[HSE06@PBE] HfSn3S8 [#166], -0.5% uniaxial strain along [1-100]: calculated Eg^dir = 1.600 eV
[HSE06@PBE] Sb2SSeI2, nanosheet, +3% biaxial strain in its plane: calculated Eg^dir = 2.271 eV
[HSE06] BeHgS2 [P3m1]: calculated Eg^dir = 1.816 eV
[HSE06@PBE] B1 PbTe(001) surface, 9.8 Å film: calculated Eg^dir = 1.234 eV; vs observed: bulk PbTe (rocksalt, Fm-3m): smallest direct gap 0.32 eV (300 K, direct)